[PBEsol+DMFT] LaCoGaSi (Cmcm), on the lattice of LaPtGaSi: Sommerfeld constant = 10.188 mJ/(mol K²)
[PBEsol+DMFT] Mg4Rh3Ir (R-3m): Sommerfeld constant = 10.672 mJ/(mol K²)